Compound	Symmetry	Method	Coefficient of the T-linear term in the electronic heat capacity [mJ/(mol K²)]
ScTiIrGa	P4mm, no. 99	PBEsol+DMFT	10.264